[r2SCAN] orthorhombic PtGeAs (Pbca): hull distance = 0.0 meV/atom, cohesive energy = 4.61 eV/atom, ρ = 10.54 g cm⁻³, formation energy E_f calculated with spin–orbit coupling (SOC) = -0.460 eV/atom